Q: What does HSE06 give for EuTaO4 [P2/c]?
A: The electronic permittivity is 4.24, the refractive index is 2.06, the birefringence is 0.107, the reflectance below the gap is 0.120 and the electronic polarisability is 9.45 Å³ per formula unit.

Task: estimate the r²SCAN result for PrCuS2 [P2_1/c, No. 14].
Answer: elastic constant (C11) 106 GPa, elastic constant (C12) 56.9 GPa, elastic constant (C13) 53.9 GPa, elastic constant (C22) 158 GPa, elastic constant (C23) 50.0 GPa and elastic constant (C33) 125 GPa

Q: What does HSE06 give for Li5Ag [P-62m, No. 189]?
A: The calculated band gap is 0.00 eV.

Task: estimate the r²SCAN result for Sr2Rh3Sb [P6_3/mmc, No. 194].
Answer: volume 20.4 Å³/atom

Q: What does HSE06 give for Ta_Ti in hexagonal BaTiO3 (crystallographic site 2a located at 0, 0, 0) (remark: The perfect crystal gains by a distortion that a defect or a carrier set off in another calculation, so it is probably unstable at 0 K, and these numbers are for the undistorted form)?
A: The transition level above valence band (+1/0) is 3.32 eV and the transition level below conduction band (+1/0) is 0.00 eV.

Task: estimate the HSE06 + spin-orbit coupling result for electrons as charge carriers in As2Se2S [C2/m, No. 12].
Answer: highest power factor over relaxation time (with a coefficient of at least 100 microvolt per K, 300 K) 5.4 ×10¹⁰ W/(m K² s)

Task: estimate the r²SCAN result for Y3Sc [Pmm2, No. 25].
Answer: resistivity times mean free path along worst axis 33.8 ×10⁻¹⁶ Ω m² and spin polarisation of current 2 %

Task: estimate the r²SCAN result for the (201) surface plane of Mo2TcB2 [P4/mbm, No. 127].
Answer: work function 4.81 eV